Computed values

With r²SCAN+U, we obtain for Co2(OH)3Br (No. 12) (300 K) a phonon thermal conductivity along the a axis of 5.4 W m⁻¹ K⁻¹, a b-axis lattice thermal conductivity of 3.8 W m⁻¹ K⁻¹ and a κ_lat (c axis) of 4.8 W m⁻¹ K⁻¹.
With HSE06, we obtain for a Se vacancy defect (Vac(Se)) in Bi2O2Se (No. 139) (remark: further charges may be stable) a double donor level (2+/+) above Ev of 1.08 eV, a double donor level (2+/+) below Ec of 0.00 eV, a donor level (+/0) above Ev of 1.08 eV and a donor level (+/0) below Ec of 0.00 eV.